DFT results

Crystal & Space group & System & Method & Area fraction of {101} facets in the Wulff shape [%] \\
\hline
AuAsS2 & R-3 & face: (1 0 1) & r²SCAN+rVV10 & 50 \\